Calculated properties

Task: estimate the r2SCAN+rVV10 result for a TiSi2 (010) (Cmcm)/rhombohedral InSe (0001) stack.
Answer: shortest distance across 2.60 Å and interface dipole -0.44 eV

Q: What does r2SCAN+rVV10 give for a cubic Fe (100)/orthorhombic InGaN2 (100) [wurtzite (11-20)] stack?
A: The shortest distance across is 1.92 Å and the interface dipole is -0.98 eV.

Q: What does r2SCAN+rVV10 give for P21/c MoO2(100) on P63/mmc InGaO3(0001)?
A: The shortest distance across is 1.86 Å and the interface dipole is 0.07 eV.

Task: estimate the r2SCAN+rVV10 result for a cubic Ir (100)/orthorhombic YGe3 (010) stack, coincidence cell 2.
Answer: shortest distance across 2.53 Å and contact potential 0.611 eV